Computed values

HfTiSe4 in C2/c by rVV10 -> unit cell volume 580.3 Å³, number of formula units Z 4
tetragonal Na3PS4 by r2SCAN -> unit cell volume 341.1 Å³, number of atoms in the cell 16
Na2TaNbO6 in C2/c by MACE-MPA-0 (machine-learned potential) -> cell volume 563.8 Å³, number of formula units Z 4
GaAlAsN in Cm by PET-OMAD-S (machine-learned potential) -> volume of the conventional unit cell (Z = 6) 376.6 Å³, volume per atom 15.69 Å³
NbS in P-6m2 by r2SCAN -> volume of the unit cell (Z = 1) 31.20 Å³, volume per atom 15.60 Å³
V2Sn3S7Se3 in P3m1 by r2SCAN+D3(BJ) -> volume of the conventional unit cell 329.4 Å³, number of formula units Z 1, volume per atom 21.96 Å³
Gd2Bi4O9 in Ibam by r2SCAN -> conventional cell volume 1035 Å³, number of atoms in the cell 60, volume per atom 17.25 Å³
MgSnO3 in R32 by HSE06 -> unit cell volume (hexagonal axes, 30 atoms) 336.3 Å³
Au2Cu2InSn in I4mm by vdW-DF2 -> conventional cell volume (Z = 2) 256.1 Å³
Ni2Al in Cmc21 by r2SCAN-L -> unit cell volume (12 atoms) 141.5 Å³
V4MoSn in Amm2 by r2SCAN -> cell volume (12 atoms) 177.9 Å³
Cu2GaTlS4 in I-42m by LDA -> volume of the conventional unit cell 310.9 Å³, number of formula units Z 2